Calculated properties

r²SCAN predicts that the Ti-Bi compound TiBi (P6_3/mmc) has a calculated density of 8.89 g/cm3.
GGA-PBEsol gives rutile O2V a calculated density of 4.762 g/cm3, a ⟨d_NN⟩ of 1.907 Å, a unit-cell edge length a of 4.540 Å, a c-axis length of 2.807 Å and a ⟨d⟩ from the V site to its 6 NNs of 1.911 Å. Measurements on it find a density of 4.65 g/cm³ (tetragonal, theoretical density) and a = 4.55, c = 2.87 Å (rutile type).
r²SCAN predicts that the zirconium rhodium phosphide ZrRhP (Pnma) has a calculated density of 8.15 g/cm3, an energy relative to competing phases of -187 meV atom⁻¹, an atomization energy per atom of 6.23 eV atom⁻¹ and a N(E_F) of 0.08 per eV per atom.
r2SCAN+rVV10 gives Al4As2S3 (Cc) a calculated density of 2.92 g/cm3, an energy relative to competing phases of 29 meV atom⁻¹ and an atomization energy per atom of 4.31 eV atom⁻¹.
r2SCAN+rVV10 predicts that GeSiTe3 (P-1) has a calculated density of 4.59 g/cm3, an energy relative to competing phases of 45 meV atom⁻¹ and an atomization energy per atom of 3.31 eV atom⁻¹.
r²SCAN gives the Fe-Co compound Fe7Co (Im-3m) a calculated density of 8.09 g/cm3, an energy relative to competing phases of 8 meV atom⁻¹, an atomization energy per atom of 4.73 eV atom⁻¹ and a N(E_F) of 0.74 per eV per atom.
r²SCAN gives the hafnium vanadium molybdenum oxide HfV2MoO6 (R3) (remark: doubtful) a calculated density of 7.024 g/cm3 and a ⟨d_NN⟩ of 2.031 Å.
r²SCAN predicts that LiO12P4Yb (C2/c) has a calculated density of 3.78 g/cm3.